Calculated properties

Th2PON (space group P3m1) was studied in r2SCAN meta-GGA, where its F_vib including zero-point energy at 50 K equals 47 meV per atom, its F_vib including zero-point energy at 100 K equals 44 meV per atom, its F_vib including zero-point energy at 200 K equals 31 meV per atom, its F_vib including zero-point energy at 298 K equals 8 meV per atom, its F_vib including zero-point energy at 600 K equals -102 meV per atom and its F_vib including zero-point energy at 1000 K equals -305 meV per atom.
TlHgAsS3 (space group Cmce) was studied in r²SCAN+rVV10, where its F_vib including zero-point energy at 50 K equals 27 meV per atom, its F_vib including zero-point energy at 100 K equals 19 meV per atom, its F_vib including zero-point energy at 200 K equals -9 meV per atom, its F_vib including zero-point energy at 298 K equals -47 meV per atom, its F_vib including zero-point energy at 600 K equals -207 meV per atom and its F_vib including zero-point energy at 1000 K equals -478 meV per atom.
Within r2SCAN meta-GGA, YbCu4Ag (space group F-43m) is found to have a F_vib including zero-point energy at 50 K of 25 meV per atom, a F_vib including zero-point energy at 100 K of 20 meV per atom, a F_vib including zero-point energy at 200 K of -2 meV per atom, a F_vib including zero-point energy at 298 K of -36 meV per atom, a F_vib including zero-point energy at 600 K of -183 meV per atom and a F_vib including zero-point energy at 1000 K of -438 meV per atom.
Sr3V2H2O5 (space group Immm) was studied in r2SCAN meta-GGA, where its F_vib including zero-point energy at 50 K equals 78 meV per atom, its F_vib including zero-point energy at 100 K equals 77 meV per atom, its F_vib including zero-point energy at 200 K equals 68 meV per atom, its F_vib including zero-point energy at 298 K equals 51 meV per atom, its F_vib including zero-point energy at 600 K equals -33 meV per atom and its F_vib including zero-point energy at 1000 K equals -198 meV per atom.
Within r²SCAN+U, FeTi4(PO4)6 (space group P-1) is found to have a F_vib including zero-point energy at 50 K of 93 meV per atom, a F_vib including zero-point energy at 100 K of 92 meV per atom, a F_vib including zero-point energy at 200 K of 85 meV per atom, a F_vib including zero-point energy at 298 K of 72 meV per atom, a F_vib including zero-point energy at 600 K of 2 meV per atom and a F_vib including zero-point energy at 1000 K of -143 meV per atom.
K5AgBi2 (space group R-3m) was studied in r²SCAN+rVV10, where its F_vib including zero-point energy at 50 K equals 13 meV per atom, its F_vib including zero-point energy at 100 K equals 3 meV per atom, its F_vib including zero-point energy at 200 K equals -33 meV per atom, its F_vib including zero-point energy at 298 K equals -81 meV per atom, its F_vib including zero-point energy at 600 K equals -272 meV per atom and its F_vib including zero-point energy at 1000 K equals -585 meV per atom.
Nb6Co16Si7 (space group Fm-3m) was studied in r2SCAN meta-GGA, where its F_vib including zero-point energy at 50 K equals 46 meV per atom, its F_vib including zero-point energy at 100 K equals 45 meV per atom, its F_vib including zero-point energy at 200 K equals 34 meV per atom, its F_vib including zero-point energy at 298 K equals 14 meV per atom, its F_vib including zero-point energy at 600 K equals -89 meV per atom and its F_vib including zero-point energy at 1000 K equals -283 meV per atom.
Cs2NiO2 (space group I4/mmm) was studied in r²SCAN+U+rVV10, where its F_vib including zero-point energy at 50 K equals 36 meV per atom, its F_vib including zero-point energy at 100 K equals 29 meV per atom, its F_vib including zero-point energy at 200 K equals 3 meV per atom, its F_vib including zero-point energy at 298 K equals -33 meV per atom, its F_vib including zero-point energy at 600 K equals -186 meV per atom and its F_vib including zero-point energy at 1000 K equals -445 meV per atom.